Calculated properties

Compound; Space group; Case; Theory; Result
LaMnPtGe2; I-4m2, No. 119; -3% biaxial strain in the (001) plane; DFT-HSE06; calculated band gap E_g 0.00 eV
C15H14F2N2Si; P-1, No. 2; -; r2SCAN+rVV10 shifted to the HSE06 gap; "static refractive index n(0) 1.90; optical dielectric constant 3.59; optical constant n at 589 nm 2.07; Δn (long-wavelength limit) 0.619; optical birefringence at 589 nm 0.948; direct optical absorption onset E_onset at 1 μm⁻¹ 2.69 eV"